Calculated properties

| compound | symmetry | system | theory | result |
|---|---|---|---|---|
| Y2IrZn | Fm-3m | - | DFT (r2SCAN) | wavelength of the reflectance dip 610 nm; reflectance at the dip minimum 29 % |
| CrFe2Ni9 | P4/mmm | neutral Ni vacancy (site 3 of 4), 48-atom cell, from the pure elements | PET-OMat-S (machine-learned potential) | formation enthalpy 1.74 eV |
| hexagonal Mg<sub>3</sub>In | P6<sub>3</sub>/mmc | tin substituting for indium (Sn<sub>In</sub>), 1 in every 12 substituted | r2SCAN+rVV10 | D(E) averaged from about 0.4 eV below to about 0.4 eV above E<sub>F</sub> 0.407 states/eV per atom |
| hexagonal Ni<sub>2</sub>Ge | P6<sub>3</sub>/mmc | - | hybrid DFT (HSE06) | calculated VBM–CBM gap 0.00 eV |